{"compound": "SrPbGeSe4", "space_group": "Ama2", "system": "+3.6% shear strain between [100] and [010]", "method": "rMGGAC", "median of the optical transition energies [eV]": 5.271}
{"compound": "ordered PbCdS1.5Se0.5", "space_group": "No. 25", "method": "HSE06+BSE", "median of the optical transition energies [eV]": 4.278}
{"compound": "CdSiP2", "space_group": "No. 115", "method": "mTASK", "median of the optical transition energies [eV]": 5.639}
{"compound": "ordered NaTa0.25Nb0.75N2", "space_group": "No. 81", "method": "r²SCAN", "median of the optical transition energies [eV]": 5.527}
{"compound": "α-CO", "system": "-3.6% axial strain along [001] at fixed cross-section", "method": "rev-vdW-DF2", "median of the optical transition energies [eV]": 10.06, "energy relative to the unstrained structure [meV per atom]": 1.166, "uniaxial stress (+ tensile, − compressive) [GPa]": -0.177}
{"compound": "AlNbF8", "space_group": "No. 38", "method": "r2SCAN+D3(BJ)", "median of the optical transition energies [eV]": 11.55}
{"compound": "2H-WTe2", "method": "rev-vdW-DF2", "median of the optical transition energies [eV]": 3.293}